DFT results

We ran r2SCAN + SOC on CoNi2AuN [P4/mmm] and found that its magnetic hardness parameter κ is 3.13, its theoretical limit of the magnetic energy product (BH)_max is 49 kJ/m³ and its spin magnetisation is 0.50 T.